When Rh$_2$CoSn (I4/mmm, no. 139) is calculated with LDA, the DOS within ~0.2 eV of E$_F$ is 1.015 states/eV per atom, the average v$_F$ is 2.633 10⁵ m/s, the electron spin polarization in an energy window around E$_F$ is -42.50 %, the largest local magnetic moment (spin contribution) is 1.601 μB, the E$_{MAE}$ (easy axis > 0) is -0.137 meV/atom and the MAE per unit volume (positive for easy-axis anisotropy) is -1.578 MJ/m³.
When dicalcium ferrite (Pnma, no. 62) (T/K = 300) is calculated with r²SCAN+U, the κ$_{lat}$ (a axis) is 3.3 W/mK, the b-axis lattice thermal conductivity is 3.9 W/mK and the κ$_{lat}$ (c axis) is 3.7 W/mK.
When NbCo$_2$Al (P4/mmm, no. 123) is calculated with GGA-PBEsol, the lowest Γ-point phonon frequency excluding acoustic modes (imaginary reported as negative) is 166.9 cm-1.
When TlPdPuS$_3$ (Cmcm, no. 63) is calculated with r²SCAN, the volume per atom is 23.4 Å³/atom.
When Ga$_4$TiO$_8$ (C2/m, no. 12) is calculated with r²SCAN+rVV10, the heat of formation is -2.42 eV atom⁻¹.
We ran r²SCAN+rVV10 on Rb$_3$Y$_2$CrSe$_6$ (C2/m, no. 12) and found that its opposite-spin valence band edge below the VBM is 0.05 eV and its opposite-spin conduction band edge above the CBM is 0.55 eV.
When Hf$_3$Te$_2$ (I4/mmm, no. 139) (+2.25% axial strain in the [100] direction) is calculated with LDA, the DOS within ~0.2 eV of E$_F$ is 0.484 states/eV per atom.
When zinc gallate (100) deposited on cadmium tin arsenide (100) is calculated with r²SCAN+rVV10, the shortest nearest-neighbor distance across the interface is 2.17 angstrom.
When Cu$_2$Au$_3$Sb (Cmmm, no. 65) is calculated with GGA-PBEsol, the DOS within ~0.2 eV of E$_F$ is 0.310 states/eV per atom, the Hill-averaged shear modulus G$_H$ is 12.64 GPa, the polycrystalline Young's modulus (Hill) is 36.77 GPa, the Hill-averaged Poisson ratio is 0.455, the longitudinal acoustic velocity (polycrystalline average) is 3.284 km s⁻¹ and the transverse acoustic velocity v$_T$ in polycrystalline form is 0.945 km s⁻¹.
When LiCa$_2$CoN$_2$ (P4$_2$/mnm, no. 136) is calculated with r²SCAN, the net magnetic moment μ is 0.33 μ_B/atom.
When conduction electrons in Ag$_2$GeTe$_2$S (Cmc2$_1$, no. 36) is calculated with HSE06 + spin-orbit coupling, the maximum power factor divided by relaxation time at 300 K with a Seebeck coefficient magnitude of at least 100 μV/K is 1.4 ×10¹⁰ W/(m K² s).
We ran r²SCAN on K2PmPuO6 (Fm-3m) and found that its volume per atom is 16.1 Å³/atom.
We ran r²SCAN on Hf$_2$Pd$_3$Cu (P4mm, no. 99) and found that its bare conduction-electron plasma energy E$_p$ is 4.17 eV, its lowest of the three principal unscreened plasma energies is 3.45 eV, its lowest plasmon frequency is 11.35 eV, its solar absorptivity of the opaque material is 51 %, its VLT (10 nm film) is 40 % and its width of the hyperbolic region is 0.00 eV.
We ran r²SCAN+U on cubic NaMn$_7$O$_{12}$ and found that its ε″ (interband, 3 eV) is 3.5 and its ε″ (interband, 5 eV) is 7.4.
When CoCrF$_6$ (P$\bar{1}$, no. 2) is calculated with r²SCAN+U shifted to the HSE06 gap, the calculated excess of the optical onset over the energy gap is 0.04 eV, the direct absorption onset at α = 10 μm⁻¹ is 2.70 eV, the direct optical absorption coefficient α at λ = 589 nm is 0.00 per μm and the photovoltaic efficiency limit of a 0.5 μm film from direct optical transitions is 9.9 %.
We ran r²SCAN+rVV10 on In5SnO8 (F-43m) and found that its bulk modulus B$_0$ is 139 GPa.
When V$_{O}$ in Hf$_3$O$_3$N$_2$ (Cmcm, no. 63) (8f (0, 0.04, 0.12)) is calculated with r²SCAN with HSE06 band edges (remark: further charges may be stable), the free-to-bound emission linewidth at 300 K (electron capture in charge state +2) is 0.59 eV.
When ScTa$_4$Mn$_5$ (P4/mmm, no. 123) is calculated with r²SCAN, the bulk resistivity times mean free path along the axis where the product is largest is 57.1 ×10⁻¹⁶ Ω m² and the current spin polarisation P is 13 %.
We ran r²SCAN+rVV10 on amorphous Ga–Ge–Se (8 at.% Ga, 11 at.% Ge and 81 at.% Se) (remark: a learned potential made the glass) and found that its mass per unit volume is 4.26 g/cm^3.
When p-type conduction in K$_2$B$_2$S$_7$ (C2/c, no. 15) is calculated with HSE06 + spin-orbit coupling, the highest power factor normalised by the relaxation time at 300 K is 5.2 ×10¹⁰ W/(m K² s), the highest power factor normalised by the relaxation time at 600 K is 8.2 ×10¹⁰ W/(m K² s) and the highest power factor normalised by the relaxation time at 900 K is 9.4 ×10¹⁰ W/(m K² s).
We ran LDA on Pd$_4$Te$_3$SeCl$_8$ (Cm, no. 8) (remark: doubtful: it includes the strain energy of another functional's geometry) and found that its heat of formation is -0.66 eV atom⁻¹.
When TlCd2O2(BO3) (Pbam) is calculated with r²SCAN, the theoretical density is 7.49 g/cm^3, the decomposition energy ΔE$_d$ (compound minus competing phases) is 6 meV/atom and the crystal binding energy relative to isolated atoms is 4.26 eV atom⁻¹.
When Co$_5$Ga (C2/m, no. 12) is calculated with r²SCAN, the first-neighbor distance r(Co–Co) is 2.49 angstrom and the nearest-neighbour bond length d(Co–Ga) is 2.52 angstrom.
When Fe$_3$Ni (P4/mmm, no. 123) is calculated with r²SCAN + spin-orbit coupling, the local orbital moment on Ni for spin quantisation along the c axis is 0.057 μB and the Ni orbital moment for magnetization along the a axis is 0.060 μB.